Simulation summary

cubic indium nitride | PET-OMAD-S (machine-learned potential) | unit cell volume (8 atoms) 124.3 Å³
CoZnSi (P2₁/m) | SevenNet-0 (machine-learned potential) | unit cell volume (6 atoms) 81.49 Å³
W3Ir2Ni (P4/mmm) | hybrid DFT (HSE06) | unit cell volume (Z = 1) 85.20 Å³ | volume per atom 14.20 Å³
Ruddlesden-Popper Ca₂LaMn₂O₇ (I4/mmm) | r2SCAN+U | unit cell volume 283.4 Å³ | number of atoms in the cell 24
Ni₂AlO₄ (Fd3̄m) | DFT-PBEsol | unit cell volume (56 atoms) 525.6 Å³
UHf22SnO24N16 (P1) | r2SCANh | unit cell volume 899.8 Å³ | number of formula units Z 1
cubic vanadium nitride | RPBE | unit cell volume (8 atoms) 70.89 Å³
YCd₂Sc₃Te₈ (R3̄m) | r2SCAN+rVV10 | unit cell volume (hexagonal axes, Z = 3) 1364 Å³
pyrochlore sodium antimonate | DFT (r2SCAN) | unit cell volume 1080 Å³ | number of formula units Z 16
PbHSCl (C2/m) | r2SCAN+rVV10 | unit cell volume (Z = 4) 354.7 Å³
AgSbO3 (Fd-3m) | PBE+D3 | unit cell volume (80 atoms) 1110 Å³ | volume per atom 13.87 Å³
Sc₂AgGa (P4/mmm) | PET-OMAD-S (machine-learned potential) | unit cell volume (Z = 1) 75.13 Å³ | volume per atom 18.78 Å³
CdZr3O (Cmcm) | DFT (r2SCAN) | unit cell volume 364.5 Å³ | number of atoms in the cell 20
C₁₁H₁₄Cl₃NO₆ (P2₁) | r2SCAN+rVV10 | unit cell volume 709.8 Å³ | number of atoms in the cell 70
TiAl6 (C2/m) | MACE-MPA-0 (machine-learned potential) | unit cell volume 228.8 Å³ | number of formula units Z 2 | volume per atom 16.34 Å³
ZrNbRu₂Co₂ (Imm2) | DFT (r2SCAN) | unit cell volume 172.8 Å³ | number of atoms in the cell 12